| Crystal | Symmetry | Method | Result |
|---|---|---|---|
| CaCuP | I4₁md, no. 109 | r²SCAN | volume of the unit cell 221.4 Å³; number of formula units Z 4 |
| Zr₃MnAl₃Si₂ | P6̄2m, no. 189 | r2SCAN+rVV10 | unit cell volume (9 atoms) 148.8 Å³ |
| Zn₂PdO₃ | P4₂/mmc, no. 131 | HSE | cell volume 145.6 Å³; number of formula units Z 2 |
| Pb3CdSe4 | C2/m | PET-MAD-S 1.6 (machine-learned potential) | unit cell volume (16 atoms) 445.2 Å³ |
| BaAg2O2 | I41/amd | HSE | unit cell volume 377.0 Å³; number of formula units Z 4 |
| AcSc₇In₈F₄₈ | P1̄, no. 2 | r2SCAN0 | unit-cell volume (Z = 1) 1024 Å³; volume per atom 16.00 Å³ |
| BaPtBiO₆ | P3̄1m, no. 162 | SevenNet-l3i5 (machine-learned potential) | unit cell volume (18 atoms) 304.3 Å³ |
| indium nitride | - | GFN1-xTB (tight binding) | unit cell volume (Z = 2) 69.66 Å³ |
| PtPdAl2 | Fm-3m | PET-OMAD-S (machine-learned potential) | unit cell volume (Z = 4) 226.6 Å³; volume per atom 14.16 Å³ |
| Li₃Sc(BO₃)₂ | P1, no. 1 | r²SCAN | volume of the conventional unit cell 112.0 Å³; number of atoms in the cell 12 |
| Mg₂Sb₂Te₅ | P3̄m1, no. 164 | r2SCAN+rVV10 | unit cell volume 271.1 Å³; number of atoms in the cell 9 |
| BaSrCaPbSe₄ | P2/m, no. 10 | GGA-PBEsol | unit cell volume 238.8 Å³; number of atoms in the cell 8 |